Calculated properties

## FeCo3Ni2 [Cmmm]
SevenNet-0 (machine-learned potential) results
volume of the conventional unit cell: 130.9 Å³
number of formula units Z: 2

## RePtB [P-6m2]
r²SCAN results
unit-cell volume: 145.3 Å³
number of formula units Z: 4

## KCsClI [P4/mmm]
PBEsol results
unit cell volume: 180.8 Å³
number of formula units Z: 1
volume per atom: 45.20 Å³

## Mg2Pt3O8 [P63mc]
r²SCANh results
volume of the unit cell (26 atoms): 292.8 Å³

## Sc4In2CN [P-3m1]
r²SCAN results
conventional cell volume: 142.6 Å³
number of formula units Z: 1

## Heusler FeCo2Ge [Fm-3m]
RPBE results
cell volume: 194.8 Å³
number of atoms in the cell: 16

## two-layer pseudowollastonite (CaSiO3)
r²SCAN+rVV10 results
unit-cell volume (60 atoms): 782.4 Å³

## FeRu7 [Fm-3m]
MACE-MPA-0 (machine-learned potential) results
cell volume: 439.8 Å³
number of atoms in the cell: 32
volume per atom: 13.74 Å³

## In5Sb4Bi [Imm2]
PBEsol results
volume of the unit cell: 706.2 Å³
number of formula units Z: 2

## NiMoP2 [P63/mmc]
HSE06 results
unit cell volume (8 atoms): 105.0 Å³
volume per atom: 13.12 Å³

## Ge4N4SO [Cm]
SevenNet-0 (machine-learned potential) results
conventional cell volume: 300.3 Å³
number of formula units Z: 2
volume per atom: 15.01 Å³

## LiSrN [P42/mmc]
r²SCAN results
unit cell volume (6 atoms): 108.5 Å³